Computed values

Li2CdSnS4 (#31) by r2SCAN+rVV10 -> lowest optical vibration 42 cm⁻¹, highest vibration at Γ, with the longitudinal shift 430 cm⁻¹